trigonal ZnBe2N2 (P-3m1); HSE06 hybrid DFT; magnetic moment 0.00 μB/formula unit
cubic Er2Ti2O7 (Fd-3m); r²SCAN+U (remark: 4f moments left out); magnetic moment 0.00 μB per formula unit
Y2FeAl4Ga2 (I4/mmm); r2SCAN meta-GGA (remark: another spin order may be lower); total magnetic moment 1.97 μB/formula unit
FrCrSe2 (R3m); GGA-PBEsol (remark: another spin order may be lower); net moment per formula unit 3.0 μB
hexagonal La2MgNiO5 (P-6m2); r²SCAN+U; M_tot per f.u. 0.00 Bohr magnetons
tetragonal Hf3Ga9Ge2 (P4/mmm); GGA-PBE; total magnetic moment per formula unit 0.00 μB
orthorhombic V2NiPt3Si6 (Fmm2); GGA-PBEsol (remark: another spin order may be lower); total magnetic moment 1.48 μB per formula unit
Zn16PbSn8Si7P32 (P-4); r²SCANh; magnetic moment per formula unit 0.00 μB
cubic IrPTe (P2_13); GGA-PBE; magnetic moment 0.00 μB/formula unit
chalcopyrite MgSnAs2; r²SCAN+rVV10; magnetic moment 0.00 μB per formula unit
monoclinic Mn16TeO31 (Cm); r²SCAN+U (remark: the magnetic order is undecided); total spin moment 54.00 μB/formula unit
triclinic Li5Ta3O10 (P-1); r2SCAN meta-GGA; magnetic moment 0.00 μB per formula unit
orthorhombic Co3Ga2Ge (Cmmm); HSE06 hybrid DFT; total magnetic moment 2.50 μB/formula unit
Eu3Lu3O2N4 (P4/mmm); r2SCAN meta-GGA (remark: the magnetic order is undecided); magnetic moment per formula unit 0.00 μB
orthorhombic TiWAl4 (F222); GGA-PBE (remark: another spin order may be lower); total magnetic moment 0.91 μB per formula unit
tetragonal HfFeRh2 (I4/mmm); r2SCAN meta-GGA; magnetic moment 3.95 μB per formula unit
orthorhombic ThSeS (Pnma); r²SCAN+rVV10; net moment 0.00 μB/formula unit
monoclinic AmCl2 (P2_1/c); HISS (remark: another spin order may be lower); magnetic moment per formula unit 7.00 μB
MgHf4N5 (I4/m); r²SCAN+rVV10; magnetic moment per formula unit 0.00 μB
tetragonal V3NbFe2 (P4/mmm); LDA+SOC (remark: another spin order may be lower); magnetic moment 1.07 μB/formula unit
cubic Sc2PtSn (Fm-3m); r²SCAN+rVV10; magnetic moment per formula unit 0.00 μB
Sr-åkermanite (Sr2MgSi2O7); r2SCAN meta-GGA; M_tot per f.u. 0.00 Bohr magnetons
NaInTe2 (I-42d); r²SCAN+rVV10; total magnetic moment 0.00 μB per formula unit
cubic perovskite BaMoO3; r2SCAN meta-GGA; total magnetic moment 0.00 μB/formula unit
L12 TiCo3; r²SCAN+rVV10 (remark: doubtful); total spin moment 2.77 μB/formula unit
trigonal Li2Nb7O11 (P-3m1); r2SCAN meta-GGA; magnetic moment 0.00 μB/formula unit
orthorhombic CoAl2F9 (Cmcm); r2SCAN meta-GGA; total magnetic moment 0.00 μB per formula unit
monoclinic MnFe2Ni3 (P2/m); TASK (remark: another spin order may be lower); magnetic moment 11.36 μB per formula unit
tetragonal HfCo2Au (P4/mmm); rVV10; magnetic moment 0.89 μB/formula unit
monoclinic NaLiMnS2 (Cm); B3PW91; total spin moment 0.00 μB per formula unit
monoclinic LaYO2(O2) (C2/m); r2SCAN meta-GGA; magnetic moment 0.00 μB per formula unit
Zn11(CN2)10(OH)F (Imm2); r²SCAN+rVV10; magnetic moment 0.00 μB per formula unit